hybrid DFT (HSE06) predicts that orthorhombic TiAuZnSi [#47] has a conventional cell volume (Z = 1) of 60.90 Å³.

PET-OMat-S+D3(BJ) (machine-learned potential) predicts that rhombohedral CdCl2 [#166] has a unit-cell volume (hexagonal axes) of 226.8 Å³, a number of formula units Z of 3 and a volume per atom of 25.20 Å³.

DFT (PBE) gives cubic PrMgZn2 [#225] a cell volume V of 346.2 Å³ and a number of atoms in the cell of 16.

DFT (r2SCAN) predicts that cubic ScPO4 [#216] has a volume of the conventional unit cell of 520.6 Å³ and a number of atoms in the cell of 24.

DFT (r2SCAN) predicts that triclinic Hf6RuN [#2] has a unit-cell volume of 148.7 Å³ and a number of atoms in the cell of 8.

DFT (PBEsol) predicts that tetragonal KBiZr2O6 [#123] has a cell volume V (Z = 1) of 138.9 Å³.

DFT (PBEsol) predicts that monoclinic Zn2AlGaP2O2 [#7] has a cell volume V of 247.0 Å³ and a number of atoms in the cell of 16.

PET-OMAD-S (machine-learned potential) gives hexagonal Zr3Ru3Si2Ge [#190] a unit cell volume (18 atoms) of 283.4 Å³ and a volume per atom of 15.74 Å³.

GFN1-xTB (tight binding) predicts that tetragonal Al4PAs2Sb [#111] has a volume of the unit cell of 179.0 Å³ and a number of formula units Z of 1.

PET-OMAD-S (machine-learned potential) gives CaIn2GeCl6 [R3] a volume of the unit cell (hexagonal axes, Z = 3) of 849.3 Å³.

hybrid DFT (HSE06) predicts that monoclinic GaV3O8 [#8] has a cell volume V of 272.2 Å³, a number of formula units Z of 2 and a volume per atom of 11.34 Å³.

BEEF-vdW predicts that β-AgI has a unit cell volume of 153.5 Å³ and a number of atoms in the cell of 4.

r2SCAN+rVV10 gives tetragonal AgGa2 [#123] a unit cell volume of 52.92 Å³ and a number of atoms in the cell of 3.

vdW-DF-C09 predicts that PH4I [P4/nmm] has a conventional cell volume of 173.2 Å³, a number of atoms in the cell of 12 and a volume per atom of 14.44 Å³.

PET-OMat-S (machine-learned potential) predicts that orthorhombic Cu2PdSn [#31] has a volume of the unit cell of 120.9 Å³, a number of atoms in the cell of 8 and a volume per atom of 15.11 Å³.

r2SCAN+rVV10 gives monoclinic Cu3ZnTi24Se48I [#6] a conventional cell volume (77 atoms) of 1822 Å³.

rVV10 predicts that CrFe5Cu2 [I4/mmm] (remark: doubtful) has a unit cell volume (16 atoms) of 184.6 Å³.

DFT (r2SCAN) predicts that tetragonal KMn2N2 [#139] has a volume of the unit cell of 151.3 Å³ and a number of formula units Z of 2.

DFT (r2SCAN) gives orthorhombic TiOF [#31] a volume of the unit cell (Z = 2) of 69.48 Å³.

DFT (r2SCAN) predicts that orthorhombic Mn3Co3Al5Ge [#35] has a volume of the conventional unit cell (24 atoms) of 300.3 Å³.

SevenNet-l3i5 (machine-learned potential) predicts that B4P3Sb [Amm2] has a unit cell volume (Z = 2) of 210.6 Å³.

hybrid DFT (HSE06) predicts that trigonal HfVSi2C4 [#156] has a unit cell volume of 94.86 Å³ and a number of formula units Z of 1.

EAM (force field) gives rhombohedral Pt3CuAl3 [#160] (remark: doubtful: it relaxed to a cell whose proportions differ from the given one's by over 8%) a unit-cell volume (hexagonal axes) of 316.8 Å³ and a number of atoms in the cell of 21.

DFT (r2SCAN) predicts that monoclinic In4Al2As3Sb3 [#5] has a unit cell volume of 710.4 Å³ and a number of formula units Z of 2.

r2SCAN+rVV10 predicts that Zn3Te [Pm-3m] has a volume of the unit cell (Z = 1) of 76.04 Å³.

r2SCANh predicts that trigonal Sr4Ta2O9 [#165] has a volume of the unit cell of 455.7 Å³, a number of atoms in the cell of 30 and a volume per atom of 15.19 Å³.

PET-MAD-S 1.6 (machine-learned potential) predicts that monoclinic Cd3S2Se [#12] has a cell volume of 506.4 Å³ and a number of atoms in the cell of 24.

hybrid DFT (HSE06) gives hexagonal AlIrO3 [#194] a cell volume V (Z = 2) of 98.60 Å³.

DFT (PBEsol) predicts that In [Im-3m] has a cell volume V (2 atoms) of 51.52 Å³.

DFT (LDA) predicts that antifluorite Na2Se [Fm-3m] has a cell volume of 293.0 Å³ and a number of formula units Z of 4.

DFT (r2SCAN) predicts that orthorhombic Cu2Au6Al [#69] has a volume of the unit cell of 570.6 Å³ and a number of atoms in the cell of 36.

DFT (LDA) predicts that hexagonal AgAlO2 [#194] has a cell volume V of 84.35 Å³ and a number of formula units Z of 2.